Task: estimate the r2SCAN meta-GGA result for Pt2GaCrO8 (Cmmm).
Answer: interband part of Im ε(ω) at a photon energy of 3 eV 4.5 and interband part of Im ε(ω) at a photon energy of 5 eV 6.3

Task: estimate the r2SCAN meta-GGA result for Y6Pt13Ga4 (Im-3m).
Answer: interband part of Im ε(ω) at a photon energy of 0.5 eV 47, interband part of Im ε(ω) at a photon energy of 0.75 eV 37, interband part of Im ε(ω) at a photon energy of 1 eV 31, interband part of Im ε(ω) at a photon energy of 1.25 eV 46, interband part of Im ε(ω) at a photon energy of 1.5 eV 31 and interband part of Im ε(ω) at a photon energy of 2 eV 14

Task: estimate the r2SCAN meta-GGA result for Y2Rh2Zn (Immm).
Answer: interband part of Im ε(ω) at a photon energy of 3 eV 15 and interband part of Im ε(ω) at a photon energy of 5 eV 6.4

Q: What does r2SCAN+U+rVV10 give for NaV2Br6 (C2/m)?
A: The interband part of Im ε(ω) at a photon energy of 0.5 eV is 0.50, the interband part of Im ε(ω) at a photon energy of 0.75 eV is 0.83, the interband part of Im ε(ω) at a photon energy of 1 eV is 0.37, the interband part of Im ε(ω) at a photon energy of 1.25 eV is 0.04, the interband part of Im ε(ω) at a photon energy of 1.5 eV is 0.03 and the interband part of Im ε(ω) at a photon energy of 2 eV is 0.42.

Task: estimate the r2SCAN meta-GGA result for Y2Sn3Sb (I4_1/amd).
Answer: interband part of Im ε(ω) at a photon energy of 0.5 eV 86, interband part of Im ε(ω) at a photon energy of 0.75 eV 51, interband part of Im ε(ω) at a photon energy of 1 eV 35, interband part of Im ε(ω) at a photon energy of 1.25 eV 31, interband part of Im ε(ω) at a photon energy of 1.5 eV 24 and interband part of Im ε(ω) at a photon energy of 2 eV 17

Task: estimate the r2SCAN meta-GGA result for MgAgAu2 (Fm-3m).
Answer: interband part of Im ε(ω) at a photon energy of 3 eV 2.1 and interband part of Im ε(ω) at a photon energy of 5 eV 3.3

Q: What does r2SCAN meta-GGA give for Gd3CoNi (C2/m)?
A: The interband part of Im ε(ω) at a photon energy of 3 eV is 12 and the interband part of Im ε(ω) at a photon energy of 5 eV is 5.9.

Task: estimate the r2SCAN meta-GGA result for Ca2Pt4AgSb3 (P-4m2).
Answer: interband part of Im ε(ω) at a photon energy of 0.5 eV 43, interband part of Im ε(ω) at a photon energy of 0.75 eV 25, interband part of Im ε(ω) at a photon energy of 1 eV 21, interband part of Im ε(ω) at a photon energy of 1.25 eV 17, interband part of Im ε(ω) at a photon energy of 1.5 eV 19 and interband part of Im ε(ω) at a photon energy of 2 eV 10

Q: What does r2SCAN meta-GGA give for MgSn2 (R-3m)?
A: The interband part of Im ε(ω) at a photon energy of 3 eV is 14 and the interband part of Im ε(ω) at a photon energy of 5 eV is 4.2.

Q: What does r2SCAN meta-GGA give for LaNi2AsN (Cmcm)?
A: The interband part of Im ε(ω) at a photon energy of 0.5 eV is 48, the interband part of Im ε(ω) at a photon energy of 0.75 eV is 36, the interband part of Im ε(ω) at a photon energy of 1 eV is 23, the interband part of Im ε(ω) at a photon energy of 1.25 eV is 20, the interband part of Im ε(ω) at a photon energy of 1.5 eV is 17 and the interband part of Im ε(ω) at a photon energy of 2 eV is 12.

Q: What does r2SCAN meta-GGA give for SrPdIn4 (Cmcm)?
A: The interband part of Im ε(ω) at a photon energy of 3 eV is 8.6 and the interband part of Im ε(ω) at a photon energy of 5 eV is 4.1.

Q: What does r2SCAN+rVV10 give for CuSbSe2 (Pm)?
A: The interband part of Im ε(ω) at a photon energy of 0.5 eV is 11, the interband part of Im ε(ω) at a photon energy of 0.75 eV is 11, the interband part of Im ε(ω) at a photon energy of 1 eV is 13, the interband part of Im ε(ω) at a photon energy of 1.25 eV is 14, the interband part of Im ε(ω) at a photon energy of 1.5 eV is 14 and the interband part of Im ε(ω) at a photon energy of 2 eV is 13.